| Crystal | Symmetry | Functional | Result |
|---|---|---|---|
| tetragonal Ag1 Cl6 Cs1 K1 Tl1 | #129 | PBEsol | volume of the unit cell 565.3 Å³; number of formula units Z 2 |
| monoclinic O12 P2 Pb1 Si1 Sn4 | #9 | r2SCAN+rVV10 | volume of the unit cell (80 atoms) 1286 Å³; volume per atom 16.08 Å³ |